Simulation summary

Compound, Space group, Case, Theory, Theoretical energy band gap [eV]
Ga₈PAs₇, "Cm, no. 8", +1.8% shear strain between [001] and [010], HSE06@PBE, 1.0
SnKI₃, "Pnma, no. 62", -, HSE, 2.7
IrB₃S₃, "Cm, no. 8", -, r²SCAN, 2.6
Sc₂CI₂, "Ibam, no. 72", -, HSE, 2.2
Hf₂LaKO₆, "Cm, no. 8", -, HSE, 5.7
KOCN, "Ima2, no. 46", -, GW (G₀W₀@r²SCAN), 8.4
NbW2MoSe8, Pmm2, +1% uniaxial strain along [001], GGA-PBE, 0.0
KCsO, "C2/m, no. 12", -, HSE06 with spin-orbit coupling, 2.0